Calculated properties

Compound  Symmetry  Theory  Remark  Result
LiAgBi  P6_3/mmc  r2SCAN meta-GGA  -  conventional cell volume (6 atoms) 133.1 Å³
AlSe  R-3m  HSE06+D3(BJ)  -  conventional cell volume (hexagonal axes) 285.8 Å³; number of formula units Z 6; volume per atom 23.82 Å³
LiSrZrNbO6  F-43m  LAK  -  conventional cell volume 540.1 Å³; number of formula units Z 4; volume per atom 13.50 Å³
Ca3InSbO7  I4mm  HSE06 hybrid DFT  -  conventional cell volume (Z = 2) 331.0 Å³; volume per atom 13.79 Å³
Co4CdSi3  R3  PET-OMat-S (machine-learned potential)  -  conventional cell volume (hexagonal axes, 24 atoms) 291.9 Å³
MgHgS2  I-42d  HSE06 hybrid DFT  -  conventional cell volume 387.4 Å³; number of atoms in the cell 16
Pb4Ni2W2O13  Imm2  PBE+U  -  conventional cell volume (Z = 2) 581.7 Å³
rutile VO2  P4_2/mnm  CHGNet 0.3.0 (machine-learned potential)  doubtful: it relaxed to a cell whose proportions differ from the given one's by over 8%  conventional cell volume 61.79 Å³; number of formula units Z 2; volume per atom 10.30 Å³
MgCoRhAl  F-43m  r2SCAN meta-GGA  -  conventional cell volume (16 atoms) 213.9 Å³
chalcopyrite AgInS2  I-42d  DFT-LDA  -  conventional cell volume 369.0 Å³; number of atoms in the cell 16
KCu4P3  R-3m  DFT (PBEsol)  -  conventional cell volume (hexagonal axes) 405.1 Å³; number of formula units Z 3; volume per atom 16.88 Å³
PbMoCSn  P3m1  rev-vdW-DF2  -  conventional cell volume 249.6 Å³; number of atoms in the cell 12
MgCdSeTe  R3m  rMS-RPBEl  -  conventional cell volume (hexagonal axes, 12 atoms) 379.1 Å³; volume per atom 31.59 Å³
CoNi2PdGe4  Pm  DFT (PBEsol)  -  conventional cell volume (8 atoms) 109.4 Å³
LiMnSb  P4_222  r²SCAN+rVV10  -  conventional cell volume 263.9 Å³; number of formula units Z 4
In5GaN6  P3m1  DFT (PBEsol)  -  conventional cell volume 177.8 Å³; number of formula units Z 1; volume per atom 14.81 Å³
CaSnZnCdO4  Pm  DFT-LDA  -  conventional cell volume 124.5 Å³; number of atoms in the cell 8; volume per atom 15.56 Å³
Sn2GeC  Pmm2  DFT (PBEsol)  -  conventional cell volume 84.30 Å³; number of atoms in the cell 4; volume per atom 21.07 Å³
BaCaBeSb2  Cmc2_1  DFT (PBEsol)  -  conventional cell volume 578.0 Å³; number of atoms in the cell 20
TlInCd2F4Cl2  I4mm  r²SCAN-L  -  conventional cell volume 425.7 Å³; number of formula units Z 2
Sn5Ge11  Pm  GFN1-xTB (tight binding)  -  conventional cell volume 429.1 Å³; number of formula units Z 1
orthorhombic LaGaO3  Pnma  CHGNet 0.3.0+D3(BJ) (machine-learned potential)  -  conventional cell volume (20 atoms) 239.7 Å³
8H hexagonal perovskite LiBa4Ta3O12  -  revPBE+D3  -  conventional cell volume 558.4 Å³; number of atoms in the cell 40
Ba3MgGe2O8  P-3m1  r2SCAN meta-GGA  -  conventional cell volume 209.9 Å³; number of atoms in the cell 14
LiP3O8  C2/m  r2SCAN meta-GGA  -  conventional cell volume (24 atoms) 266.1 Å³
hcp Hf  -  r2SCAN meta-GGA  -  conventional cell volume (2 atoms) 44.71 Å³
Ta2TiW3  Cmmm  HSE06 hybrid DFT  -  conventional cell volume 198.0 Å³; number of formula units Z 2
Al5Sb4As  R-3m  r2SCAN meta-GGA  -  conventional cell volume (hexagonal axes) 671.7 Å³; number of formula units Z 3
monoclinic Cu2GeS3  Cc  HSE06 hybrid DFT  -  conventional cell volume (24 atoms) 447.4 Å³; volume per atom 18.64 Å³
Cs3AgTe  P63/m  HSE06 hybrid DFT  -  conventional cell volume 505.1 Å³; number of atoms in the cell 10; volume per atom 50.51 Å³
Hf2Ni12P7  P-6  r2SCAN meta-GGA  -  conventional cell volume (Z = 1) 245.1 Å³
Rb2SrBeI6  C2/c  r2SCAN meta-GGA  -  conventional cell volume 1991 Å³; number of formula units Z 4